Computed values

Rh₂In₂Sn in P3̄m1, no. 164 by r²SCAN (remark: metallic, and in good metals electrons carry most of the heat) → Wiedemann–Franz estimate of κ_e at T = 300 K 66 W/(m·K), B/G ratio 2.44, longitudinal sound velocity v_L 4.66 km s⁻¹, transverse acoustic velocity 2.40 km s⁻¹, Debye sound velocity v_D 2.69 km s⁻¹, θ_Debye 299 K, κ_min 0.74 W/(m·K)
YNi₂Cu₃ in P6/mmm, no. 191 by r²SCAN (remark: metallic, and in good metals electrons carry most of the heat) → Wiedemann–Franz estimate of κ_e at T = 300 K 77 W/(m·K), B/G ratio 2.23, longitudinal sound velocity v_L 5.34 km s⁻¹, transverse acoustic velocity 2.83 km s⁻¹, Debye sound velocity v_D 3.16 km s⁻¹, θ_Debye 392 K, κ_min 1.1 W/(m·K)
LiBaGe₂ in Pnma, no. 62 by r²SCAN (remark: metallic, and in good metals electrons carry most of the heat) → Wiedemann–Franz estimate of κ_e at T = 300 K 21 W/(m·K), B/G ratio 1.44, longitudinal sound velocity v_L 4.01 km s⁻¹, transverse acoustic velocity 2.41 km s⁻¹, Debye sound velocity v_D 2.66 km s⁻¹, θ_Debye 269 K, κ_min 0.56 W/(m·K)
Zr3Cu2Zn in Fd-3m by r²SCAN (remark: metallic, and in good metals electrons carry most of the heat) → Wiedemann–Franz estimate of κ_e at T = 300 K 3.0 W/(m·K), B/G ratio 3.07, longitudinal sound velocity v_L 4.78 km s⁻¹, transverse acoustic velocity 2.28 km s⁻¹, Debye sound velocity v_D 2.56 km s⁻¹, θ_Debye 295 K, κ_min 0.78 W/(m·K)